Crystal & Space group & Method & Remark & Result \\
\hline
HfNb9C2P7SBr & R3m & r²SCAN+D4 & - & volume of the conventional unit cell (hexagonal axes) 997.9 Å³; number of formula units Z 3; volume per atom 15.84 Å³ \\
LiBaInAs2 & P3m1 & hybrid DFT (HSE06) & - & volume of the conventional unit cell (Z = 1) 134.2 Å³; volume per atom 26.85 Å³ \\
HfN & P63/mmc & DFT (r2SCAN) & doubtful: two programs disagree under PBEsol & volume of the conventional unit cell (4 atoms) 46.03 Å³; volume per atom 11.51 Å³ \\
Ba3LaCuAs4 & P21/c & DFT (r2SCAN) & - & volume of the conventional unit cell (Z = 4) 1145 Å³ \\
SnCa$_6$O$_8$ & #225 & DFT (r2SCAN) & - & volume of the conventional unit cell (Z = 4) 863.4 Å³ \\
Sn$_5$Cu$_4$Ni$_2$ & #15 & DFT (r2SCAN) & - & volume of the conventional unit cell 745.4 Å³; number of atoms in the cell 44 \\
CaB$_6$ & #221 & DFT-PBEsol & - & volume of the conventional unit cell (7 atoms) 70.30 Å³ \\
O1-NiO2 & P-3m1 & LDA+U & doubtful: it relaxed to a cell whose proportions differ from the given one's by over 8% & volume of the conventional unit cell (Z = 1) 27.16 Å³; volume per atom 9.053 Å³ \\
TiAl & P4/nmm & DFT-PBEsol & - & volume of the conventional unit cell (4 atoms) 64.36 Å³; volume per atom 16.09 Å³ \\
K3TaSe5 & P63/m & r²SCAN+rVV10 & - & volume of the conventional unit cell (Z = 2) 494.8 Å³ \\
CaMg2Sb2 & P-3m1 & DFT (r2SCAN) & - & volume of the conventional unit cell (5 atoms) 142.3 Å³ \\
AgCuAl2S4 & I-42m & r²SCAN+rVV10 & - & volume of the conventional unit cell 311.8 Å³; number of atoms in the cell 16; volume per atom 19.49 Å³ \\
SnSi$_5$ & #156 & DFT (r2SCAN) & - & volume of the conventional unit cell (Z = 1) 133.9 Å³ \\
Ti$_4$S$_5$Se$_2$Te & #156 & rev-vdW-DF2 & - & volume of the conventional unit cell 248.0 Å³; number of formula units Z 1 \\
AuBa$_2$As & #225 & PET-OMAD-S (machine-learned potential) & - & volume of the conventional unit cell 486.8 Å³; number of atoms in the cell 16 \\
H$_4$NiO$_2$Cl$_2$ & #12 & DFT-PBE & - & volume of the conventional unit cell 226.5 Å³; number of formula units Z 2 \\